compound; space group; case; theory; remark; result; expt.
Nb4V2Si5; Ibam; -; r²SCAN; -; net spin moment 0.0 Bohr magnetons per atom; -
CaMnO3 (calcium manganite); #63; -; r²SCAN; -; highest spin moment of any atom 2.325 Bohr magnetons; CaMnO3 (perovskite, Pnma): ordered moment = 2.7 μB (for Mn, 97% of Mn as Mn4+)
double perovskite TaInSr2O6; -; Sr-on-In antisite defect (Sr_In); r2SCAN with HSE06 band edges; further charges may be stable; PL band width W(300 K) for electron capture by the 0 state 0.76 eV; -
HfB2(11-20)/hexagonal GaN(11-20); -; -; r2SCAN+rVV10; this method failed a lab check: work of separation; work of separation per unit area 3.00 J m-2; -
SrRh2Zn2B; P4/mmm; -; r²SCAN; -; "interband ε2 at 0.5 eV 9.5; interband ε2 at 0.75 eV 15; interband ε2 at 1 eV 19; interband ε2 at 1.25 eV 21; interband ε2 at 1.5 eV 20; interband ε2 at 2 eV 13"; -
C12H16N4NiO4S; #15; -; r2SCAN+rVV10; -; "average QTAIM atomic volume of N 13.1 Å³; average QTAIM atomic volume of H 5.0 Å³; average QTAIM atomic volume of Ni 9.4 Å³; average QTAIM atomic volume of C 10.9 Å³; average QTAIM atomic volume of O 16.2 Å³; average QTAIM atomic volume of S 3.4 Å³"; -
YRh3Si2; Imma; (121) surface; r²SCAN; -; work function 4.3 eV; -
AgNbO3 (silver niobate); #12; -; r²SCAN; -; "shear elastic modulus 22 GPa; Young's modulus 59 GPa"; -
Ga3CoCa; #12; -; r²SCAN; -; net spin moment 0.2 Bohr magnetons per atom; -
Ta2AgAl; I4/mmm; -; LDA; -; cell volume per atom 16 A^3/atom; -
C14H22I2N2O4PtS2; P-1; -; r2SCAN+rVV10; -; "S quadrupolar coupling constant CQ (absolute value) 33.5 MHz; highest nuclear quadrupole resonance frequency of sulfur 17.2 MHz; main component Vzz of the EFG tensor at I 61.8 ×10²¹ V/m²; electric field gradient asymmetry η at the iodine nucleus 0.11; I quadrupolar coupling constant CQ (absolute value) 1029 MHz; highest nuclear quadrupole resonance frequency of iodine 308 MHz"; -
HgClO4H; #57; -; r2SCAN+rVV10; -; "bandgap pressure coefficient αP 107 meV/GPa; computed change in band gap per unit volumetric strain -3.98 eV; computed volume deformation potential of the minimum direct band gap -4.29 eV; bulk modulus of elasticity 37.2 GPa"; -
Rh3Li3GeO8; #166; -; HSE06; -; computed E_gap 3.3 eV; -
Rh4Pd3BaO12; #204; -; r²SCAN; -; "shear elastic modulus 83.9 GPa; Young's modulus 224 GPa; Poisson's coefficient ν 0.34; mass per unit volume 8.02 g/cc; bulk modulus of elasticity 226 GPa; universal elastic anisotropy index 0.01"; -
MnZrP; #62; -; r²SCAN; -; "Drude plasma energy ħΩ_p 2.16 eV; r.m.s. Fermi speed 3.27 ×10⁵ m/s; figure of merit ρ0λ 36.8 ×10⁻¹⁶ Ω m²; ħω_p,min 1.69 eV; maximum plasma frequency 2.46 eV; resistivity–mean free path product along the best axis 27.4 ×10⁻¹⁶ Ω m²"; -
NiY2GeO6; #14; -; r2SCAN+U; -; "E above hull 0.0 meV atom⁻¹; mass per unit volume 6.15 g/cc"; -
Y(NH3)Br3; P-1; -; r2SCAN+rVV10; -; "E above hull 2 meV atom⁻¹; E_coh per atom 3.89 eV per atom; mass per unit volume 3.44 g/cc"; -
PdZnLa2O6; #14; La-on-Pd antisite defect (La_Pd); HSE06; -; "trap level Et − Ev (0/+) 0.21 eV; trap depth Ec − Et (0/+) 2.73 eV; trap level Et − Ev (-/0) 0.66 eV; trap depth Ec − Et (-/0) 2.28 eV"; -
Al2PdNi3Hf2; #224; -; r²SCAN; -; bulk modulus 171 GPa; -
V6C2N; #162; -; r²SCAN; -; bulk modulus 273 GPa; -
film of Cd on Si(100); -; -; r²SCAN; -; interface energy E_int 0.853 J m-2; -
Cu6PdGe2; #71; -; r²SCAN; -; "nearest-neighbour Cu–Cu distance 2.40 Å; nearest-neighbour bond length d(Cu–Ge) 2.42 Å; nearest-neighbour bond length d(Pd–Cu) 2.58 Å"; -
Ta6ZrHfGe4; #38; -; PBEsol; without LO-TO splitting; ω_max(Γ) 277 cm⁻¹; -
BaSrMg2Ge2; P4mm; -; r²SCAN; -; "dip position in the reflection spectrum 410 nm; reflectivity at the dip 45 %"; -
PtPd2MgB; #123; -; r²SCAN; -; "stiffness matrix element C11 267 GPa; stiffness matrix element C12 104 GPa; stiffness matrix element C13 102 GPa; stiffness matrix element C33 343 GPa; stiffness matrix element C44 5.6 GPa; stiffness matrix element C66 17.4 GPa"; -
Fm-3m TiN(100) on F-43m GaN(100); -; -; r2SCAN+rVV10; this method failed a lab check: work of separation; work of separation per unit area 3.23 J m-2; -
monoclinic Ga2O3(100)/GaAs(110); -; -; r2SCAN+rVV10 with HSE06 band edges; this method missed its lab check; "valence band lineup (Ga2O3 measured from GaAs) -2.53 eV; conduction band lineup (Ga2O3 measured from GaAs) 0.33 eV"; "the interface of Ga2O3 with GaAs: conduction band offset = 0.9 eV (in size); the interface of GaAs with Ga2O3: valence band offset = 2.6 eV (GaAs's edge is the higher, MBE film, internal photoemission)"
BiPd6Li; #123; -; r²SCAN; -; "nearest-neighbour Pd–Pd distance 2.73 Å; nearest-neighbour bond length d(Li–Pd) 2.79 Å; nearest-neighbour bond length d(Pd–Bi) 2.80 Å"; -
MnLiNaSe3; #11; -; r²SCAN; -; formation energy per atom -1.0 eV per atom; -
Pu3NaRb2O12; #166; -; r2SCAN shifted to the HSE06 gap; -; "n∞ 2.14; high-frequency dielectric constant 4.59; index of refraction at 589 nm 2.32; static electronic birefringence 0.202; birefringence (λ = 589 nm) 0.372; E_onset (direct absorption, α = 1/μm) 2.87 eV"; -
Fe(110)/1L-MoSSe (Se side down); -; -; r2SCAN+rVV10; -; "unrelaxed work of separation W_sep 1.39 J m-2; interfacial spacing 2.31 Å; WF of the contact 5.06 eV; ΔE_vac on adding the sheet 0.157 eV"; -
MnCuRb2S4; #70; -; r2SCAN+rVV10; -; "mean Bader effective charge QB of Rb 0.83 e; mean Bader effective charge QB of Cu 0.55 e; mean Bader effective charge QB of Mn 1.16 e; mean Bader effective charge QB of S -0.85 e"; -